rhombohedral K2Sn2O3 [R-3m] by r2SCAN meta-GGA => hole mass in the heaviest direction 0.42 mₑ, holes' distance to the next band at their edge 2.27 eV, electrons' least distance to the next band, among the states near their edge 0.00 eV, holes' least distance to the next band, among the states near their edge 2.17 eV, mean mass of the heavier carrier 0.48 mₑ
Y2ScInN4 [R-3m, No. 166] by PET-OMAD-S (machine-learned potential) => lowest optical phonon at the zone centre (negative if imaginary) 94.71 cm⁻¹
rock-salt YS [Fm-3m, No. 225] by r2SCAN meta-GGA (remark: without LO-TO splitting) => highest zone-center phonon 291 cm-1
SrSi [Cmcm, No. 63] by DFT-LDA (remark: doubtful) => mean Fermi velocity 3.554 10⁵ m/s
alpha-SnO [P4/nmm], sheet, 1 layer by DFT-LDA (remark: doubtful: it includes the strain energy of another functional's geometry) => formation energy -1.5 eV/atom
ZnWTeO6 [P2_12_12, No. 18] by r2SCAN meta-GGA => shear modulus 30.4 GPa, Young's modulus 79 GPa
HgSeO2F [P2_1/c, No. 14] by r2SCAN+rVV10 => calculated band gap 3.4 eV
TiTaCN [P4/mmm, No. 123] by PW91 => calculated band gap 0.0 eV
HgZn2S3 [I-4m2, No. 119] by DFT (PBEsol) => bulk modulus 72 GPa
TiGeO4 [I-4m2, No. 119] by r2SCAN meta-GGA => volume 11 Å³/atom
AlB2-type MnB2 by PBEsol+DMFT at 600 K with a fixed double counting => magnetic ions' share of the states at the poorer edge of the gap by DMFT, taken as 0 if there is no gap or a wide band sets it 0.0 %, mean lasting moment of the Mn atoms by DMFT 1.9 μB
Ca2YInSe5 [Cmc2_1, No. 36] by DFT (PBEsol) => hole mass (harmonic mean over directions) 0.715 m_e